Calculated properties

At the SevenNet-0 (machine-learned potential) level, W2CrAlN2 (P4mm) (remark: doubtful: it relaxed to a cell whose proportions differ from the given one's by over 8%) shows a volume of the unit cell of 64.19 Å³, a number of formula units Z of 1 and a volume per atom of 10.70 Å³. At the DFT (LDA) level, orthorhombic SnO (tin(II) oxide) (Cmc21, orthorhombic) (remark: doubtful: it relaxed to a cell whose proportions differ from the given one's by over 8%) shows a volume of the unit cell of 259.5 Å³, a number of formula units Z of 8 and a volume per atom of 16.22 Å³. At the DFT (PBEsol) level, defect chalcopyrite zinc gallium sulfide shows a volume of the unit cell of 285.0 Å³ and a number of atoms in the cell of 14. At the DFT (r2SCAN) level, U3As2N2 (R-3m) shows a volume of the unit cell (hexagonal axes) of 412.2 Å³ and a number of atoms in the cell of 21.